| formula | unit-cell volume [Å³], measured |
|---|---|
| LaOBr (PbFCl type, P4/nmm, 6 atoms per cell, X-ray diffraction) | 126.8 |